Calculated properties

At the r2SCAN level, the Hf-Ti-Zn-In compound HfTiZn₂In [Amm2] shows a calculated band gap of 0.0 eV. According to HSE12s+SOC, Y₆N₃S₂O [C2/m] (with the lattice vectors of Sc₆N₃S₂O) has a calculated band gap of 0.0 eV.